Calculated properties

## Au2BPd6 [Fm-3m]
DFT (r2SCAN) results
cell volume (36 atoms): 531.7 Å³
volume per atom: 14.77 Å³